r2SCAN predicts that tetragonal LaPtAuSn$_{2}$ (space group P4/nmm) has a color coordinate L* of 76, a CIELAB red-green coordinate a* of -2, a CIE 1976 b* coordinate of 3 and a CIELAB chroma of 4.

r2SCAN predicts that orthorhombic BaCu$_{2}$VO$_{5}$ (space group P2$_{1}$2$_{1}$2$_{1}$) has a shear modulus of 21 GPa and an elastic modulus of 57 GPa.

r2SCAN+U predicts that orthorhombic ZnMnO$_{3}$ (space group Pnma) has an average volume of zinc atoms by Bader partitioning of 8.5 Å3, an average volume of manganese atoms by Bader partitioning of 6.6 Å3 and an average volume of oxygen atoms by Bader partitioning of 10.3 Å3.

LDA gives F in an interstitial position (F$_{i}$) in monoclinic MgSi (space group P2$_{1}$/m) a binding energy of an extra fluorine atom to the host lattice of 4.08 eV, a volume change on inserting one F atom of 9.3 Å3 and a M$_{tot}$(host cell + one F atom) − M$_{tot}$(host cell) of 0.00 μ_B.